DFT results

Fe2O5 (Imm2, #44) | r2SCAN+U | bulk modulus K: 113 GPa
C10H14N2O4S (P-1, #2) | r2SCAN+rVV10 | bulk modulus K: 10 GPa
Al2SSeTe (Cm) | vdW-DF2 | bulk modulus K: 28 GPa
Ir2VAl (P4/mmm) | r²SCAN | bulk modulus K: 261 GPa
AgLiC2 (P-6m2, #187) | r²SCAN | bulk modulus K: 44 GPa
RuCr4V5 (P4/mmm, #123) | r²SCAN | bulk modulus K: 153 GPa
Hg2Zn2Se3Te (R3m) | GGA-PBEsol | bulk modulus K: 53 GPa
YSe3 (C2, #5) | r2SCAN+rVV10 | bulk modulus K: 35 GPa
AlGaCu2Se4 (I-4, #82) | r²SCAN | bulk modulus K: 71 GPa
ScHf2B6 (P6/mmm) | r²SCAN | bulk modulus K: 237 GPa
Au8Pt3 (C2/m, #12) | SevenNet-0 (machine-learned potential) | bulk modulus K: 165 GPa
NaNb4O5Cl (P4/mmm) | r²SCAN | bulk modulus K: 123 GPa
Sn4SSe2Te (P2/m, #10) | GGA-PBEsol | bulk modulus K: 54 GPa
C12H10Br3N2Sb (P-1, #2) | r2SCAN+rVV10 | bulk modulus K: 18 GPa
ZnZr3 (Pmmm, #47) | GGA-PBEsol | bulk modulus K: 101 GPa
In5P3S3 (Pmm2, #25) | GGA-PBEsol | bulk modulus K: 37 GPa
AuLa4AsS2 (P2/m, #10) | r2SCAN+rVV10 | bulk modulus K: 75 GPa